{"formula": "monoclinic intermetallic La₄PdPt₂", "sg": "C2/m", "xc": "r2SCAN", "resistivity times mean free path along worst axis [×10⁻¹⁶ Ω m²]": 27.7}
{"formula": "GdMo2Al4", "sg": "I4/mmm", "xc": "r2SCAN", "resistivity times mean free path along worst axis [×10⁻¹⁶ Ω m²]": 23.8, "spin polarisation of current [%]": -7}
{"formula": "orthorhombic lanthanum iridium arsenide LaIrAs₂", "sg": "Cmcm", "xc": "r2SCAN", "resistivity times mean free path along worst axis [×10⁻¹⁶ Ω m²]": 48.7}
{"formula": "monoclinic intermetallic AgGa₂Sn", "sg": "C2/c", "xc": "r2SCAN", "resistivity times mean free path along worst axis [×10⁻¹⁶ Ω m²]": 19.8}
{"formula": "monoclinic Ag₄SbSe₄", "sg": "C2/m", "xc": "r2SCAN+rVV10", "resistivity times mean free path along worst axis [×10⁻¹⁶ Ω m²]": 89.5}
{"formula": "orthorhombic copper manganese rhodium selenide CuMnRhSe₄", "sg": "Imma", "xc": "r2SCAN", "resistivity times mean free path along worst axis [×10⁻¹⁶ Ω m²]": 47.8, "spin polarisation of current [%]": 86}
{"formula": "orthorhombic intermetallic SrAg₂Zn₁₀", "sg": "Fmmm", "xc": "r2SCAN", "resistivity times mean free path along worst axis [×10⁻¹⁶ Ω m²]": 14.4}
{"formula": "tetragonal La₅Si₂As", "sg": "I4/mcm", "xc": "r2SCAN", "resistivity times mean free path along worst axis [×10⁻¹⁶ Ω m²]": 39.2, "spin polarisation of current [%]": 27}
{"formula": "Ba2SrCa7", "sg": "Cmmm", "xc": "r2SCAN", "resistivity times mean free path along worst axis [×10⁻¹⁶ Ω m²]": 288, "spin polarisation of current [%]": -14}
{"formula": "monoclinic intermetallic ZrAgZn₁₁", "sg": "C2/m", "xc": "r2SCAN", "resistivity times mean free path along worst axis [×10⁻¹⁶ Ω m²]": 25.7}
{"formula": "rhombohedral magnesium rhodium silicide MgRh₃Si₇", "sg": "R-3c", "xc": "r2SCAN", "resistivity times mean free path along worst axis [×10⁻¹⁶ Ω m²]": 28.0}
{"formula": "rhombohedral intermetallic CaZr₃Rh₄", "sg": "R-3m", "xc": "r2SCAN", "resistivity times mean free path along worst axis [×10⁻¹⁶ Ω m²]": 14.3}
{"formula": "tetragonal Zr₄GeP", "sg": "P4/mcc", "xc": "r2SCAN", "resistivity times mean free path along worst axis [×10⁻¹⁶ Ω m²]": 58.5}
{"formula": "Y3RuRh2", "sg": "Cmmm", "xc": "r2SCAN", "resistivity times mean free path along worst axis [×10⁻¹⁶ Ω m²]": 15.7}
{"formula": "monoclinic intermetallic Fe₃Ir₈", "sg": "C2/m", "xc": "r2SCAN", "resistivity times mean free path along worst axis [×10⁻¹⁶ Ω m²]": 17.9, "spin polarisation of current [%]": -2}
{"formula": "monoclinic InY₄AsTe₂", "sg": "P2/m", "xc": "r2SCAN+rVV10", "resistivity times mean free path along worst axis [×10⁻¹⁶ Ω m²]": 52.1}
{"formula": "tetragonal lanthanum indium fluoride La₂InF₂", "sg": "I4/mmm", "xc": "r2SCAN", "resistivity times mean free path along worst axis [×10⁻¹⁶ Ω m²]": 92.2}
{"formula": "Fe2CoGe", "sg": "P4/mmm", "xc": "r2SCAN", "resistivity times mean free path along worst axis [×10⁻¹⁶ Ω m²]": 8.49, "spin polarisation of current [%]": 59}
{"formula": "tetragonal palladium aluminum antimonide Pd₅AlSb", "sg": "P4/mmm", "xc": "r2SCAN", "resistivity times mean free path along worst axis [×10⁻¹⁶ Ω m²]": 37.7}
{"formula": "Y6GeC2Se3", "sg": "C2/m", "xc": "r2SCAN", "resistivity times mean free path along worst axis [×10⁻¹⁶ Ω m²]": 146}
{"formula": "rhombohedral intermetallic BaCaPdAl", "sg": "R3m", "xc": "r2SCAN+rVV10", "resistivity times mean free path along worst axis [×10⁻¹⁶ Ω m²]": 41.1, "spin polarisation of current [%]": -13}
{"formula": "tetragonal intermetallic Ti₅Re₄Rh", "sg": "P4/mmm", "xc": "r2SCAN", "resistivity times mean free path along worst axis [×10⁻¹⁶ Ω m²]": 21.3}
{"formula": "trigonal intermetallic Zr₂NiAu₃Al₂", "sg": "P3m1", "xc": "r2SCAN", "resistivity times mean free path along worst axis [×10⁻¹⁶ Ω m²]": 47.5}
{"formula": "tetragonal tantalum copper germanide Ta₄CuGe", "sg": "P4/mcc", "xc": "r2SCAN", "resistivity times mean free path along worst axis [×10⁻¹⁶ Ω m²]": 20.8}
{"formula": "La3Zn3Sn2", "sg": "Cmcm", "xc": "r2SCAN", "resistivity times mean free path along worst axis [×10⁻¹⁶ Ω m²]": 57.1}
{"formula": "tetragonal intermetallic CaNbRu₂", "sg": "P4/mmm", "xc": "r2SCAN", "resistivity times mean free path along worst axis [×10⁻¹⁶ Ω m²]": 17.5}
{"formula": "orthorhombic intermetallic ScCoZn", "sg": "Pnma", "xc": "r2SCAN", "resistivity times mean free path along worst axis [×10⁻¹⁶ Ω m²]": 43.3}
{"formula": "orthorhombic ordered Pd₇Sb₀.₅As₀.₅", "sg": "Amm2", "xc": "r2SCAN", "resistivity times mean free path along worst axis [×10⁻¹⁶ Ω m²]": 15.1}
{"formula": "monoclinic AuSiTe", "sg": "C2/m", "xc": "r2SCAN+rVV10", "resistivity times mean free path along worst axis [×10⁻¹⁶ Ω m²]": 93.1}
{"formula": "Ba3AsBr2", "sg": "Immm", "xc": "r2SCAN+rVV10", "resistivity times mean free path along worst axis [×10⁻¹⁶ Ω m²]": 37.7}
{"formula": "orthorhombic magnesium manganese phosphide MgMnP", "sg": "Pnma", "xc": "r2SCAN", "resistivity times mean free path along worst axis [×10⁻¹⁶ Ω m²]": 45.9}
{"formula": "orthorhombic Ni₄Sc₃Ge₂Si₂", "sg": "Immm", "xc": "r2SCAN", "resistivity times mean free path along worst axis [×10⁻¹⁶ Ω m²]": 34.4}